DFT results

* HgAg2SbTe4 (I-42m): r2SCAN+SOC electronic DOS in a window of about ±0.2 eV centered on the Fermi energy 0.437 states/eV per atom
* Ba4AsTe2I (I4/mmm), in the Ba4SbTe2I lattice: PBEsol calculated energy gap 0.68 eV